Crystal	Space group	Theory	Remark	Result
YbHgSn	P63mc, no. 186	PBEsol	-	conventional cell volume (6 atoms) 148.9 Å³; volume per atom 24.82 Å³
CdAg	R-3m, no. 166	PET-OMat-S (machine-learned potential)	-	conventional cell volume (hexagonal axes) 117.9 Å³; number of atoms in the cell 6
ZrSSe	P63mc, no. 186	r2SCAN+D3(BJ)	-	conventional cell volume 146.6 Å³; number of formula units Z 2; volume per atom 24.43 Å³
Ti2Nb2Mo5	Immm	PET-MAD-S 1.6 (machine-learned potential)	-	conventional cell volume (18 atoms) 294.9 Å³
YC8	P6/mmm, no. 191	MACE-MPA-0 (machine-learned potential)	-	conventional cell volume 94.09 Å³; number of formula units Z 1
β-platinum dioxide	-	LDA	-	conventional cell volume 62.26 Å³; number of atoms in the cell 6; volume per atom 10.38 Å³
SrCaV4O8	C2, no. 5	r2SCAN+U	-	conventional cell volume (28 atoms) 306.0 Å³; volume per atom 10.93 Å³
NaCa2C3H	P4/mbm, no. 127	r²SCAN	-	conventional cell volume 185.6 Å³; number of formula units Z 2; volume per atom 13.26 Å³
Th3AlN	Cmcm, no. 63	r²SCAN	-	conventional cell volume 485.4 Å³; number of atoms in the cell 20
Ti6Co5	Cmmm, no. 65	r²SCAN	-	conventional cell volume 308.7 Å³; number of formula units Z 2
AgCdC12	P6/mmm	PBE	-	conventional cell volume (14 atoms) 218.5 Å³
monoclinic tungsten dioxide	-	r2SCAN+U	-	conventional cell volume 137.0 Å³; number of formula units Z 4; volume per atom 11.42 Å³
LaMnCuGe2	I-4m2	PET-OMat-S (machine-learned potential)	-	conventional cell volume 189.0 Å³; number of formula units Z 2
VGe2 (vanadium digermanide)	I4/mmm, no. 139	PBEsol	-	conventional cell volume 85.63 Å³; number of atoms in the cell 6; volume per atom 14.27 Å³
Ni4TiGeO8	F-43m	PBEsol	not the ground state	conventional cell volume (56 atoms) 558.0 Å³; volume per atom 9.965 Å³
Rb2PuBr6	P21/c, no. 14	r2SCAN+U	-	conventional cell volume 677.7 Å³; number of atoms in the cell 18
Li3TaS3Te	R3m, no. 160	MACE-MPA-0 (machine-learned potential)	-	conventional cell volume (hexagonal axes, 24 atoms) 734.4 Å³; volume per atom 30.60 Å³
Cu2In2S3Se	C2, no. 5	PET-OMAD-S+D3(BJ) (machine-learned potential)	-	conventional cell volume (16 atoms) 333.9 Å³; volume per atom 20.87 Å³
Cu4MgCd3Bi4	P-43m	LDA	-	conventional cell volume (12 atoms) 257.1 Å³
ZnSiO3 (zinc metasilicate)	Cm, no. 8	PBEsol	-	conventional cell volume 198.6 Å³; number of formula units Z 4
MgNb2Ni3	P4/mmm, no. 123	HSE06	-	conventional cell volume 82.73 Å³; number of formula units Z 1
TaW2Mo	C2/m	LDA	-	conventional cell volume (Z = 2) 125.8 Å³; volume per atom 15.72 Å³
InS (indium monosulfide)	P63/mmc, no. 194	CHGNet 0.3.0+D3(BJ) (machine-learned potential)	-	conventional cell volume (8 atoms) 208.6 Å³; volume per atom 26.07 Å³
Sn2GeSiO8	I-4, no. 82	MACE-MPA-0 (machine-learned potential)	-	conventional cell volume 249.9 Å³; number of atoms in the cell 24
HgCr2Se4	Fd-3m	r2SCANh	-	conventional cell volume 1265 Å³; number of formula units Z 8; volume per atom 22.59 Å³
B2 PdIn	-	PBEsol+SOC	-	conventional cell volume (Z = 1) 34.24 Å³
Zr5AlSb2	I4/mcm, no. 140	r²SCAN	-	conventional cell volume (Z = 4) 690.6 Å³
SiSe2 (silicon diselenide)	Ibam, no. 72	PET-MAD-S 1.6 (machine-learned potential)	-	conventional cell volume 1045 Å³; number of atoms in the cell 36; volume per atom 29.03 Å³
Ba2AuAl7	P-4m2, no. 115	r²SCAN	-	conventional cell volume 233.2 Å³; number of formula units Z 1
TiPdNiSn	F-43m	r²SCAN	-	conventional cell volume (16 atoms) 245.4 Å³
PdNi3Si4	Pm, no. 6	r2SCAN+rVV10	-	conventional cell volume (Z = 1) 100.4 Å³
LaScTa2O8	C2, no. 5	PET-MAD-S 1.6+D3(BJ) (machine-learned potential)	-	conventional cell volume 294.2 Å³; number of formula units Z 2; volume per atom 12.26 Å³